Simulation summary

| compound | space group | theory | ħω_p [eV] | RMS Fermi velocity [×10⁵ m/s] | ρ0λ product [×10⁻¹⁶ Ω m²] | ωp,min [eV] | largest principal value of ωp [eV] | resistivity–mean free path product along the best axis [×10⁻¹⁶ Ω m²] |
|---|---|---|---|---|---|---|---|---|
| Sr3AcMn2O8 | Amm2 | r2SCAN+U | 2.42 | 8.29 | 72.0 | 0.16 | 3.00 | 47.0 |